Computed values

With r²SCAN, we obtain for Co3Si2 (R-3m) (on the lattice of Co3Ge2) a lowest optical phonon at the zone centre (negative if imaginary) of 127.6 cm⁻¹. With r²SCAN+rVV10, we obtain for Cs2RbI3 (P-3m1) a field gradient Vzz (Cs) of -1.09 ×10²¹ V/m², a field gradient's asymmetry (Cs) of 0.00, a quadrupole coupling size (Cs) of 0.090 MHz, a highest NQR line (Cs) of 0.019 MHz, a field gradient Vzz (Rb) of 0.84 ×10²¹ V/m² and a field gradient's asymmetry (Rb) of 0.00.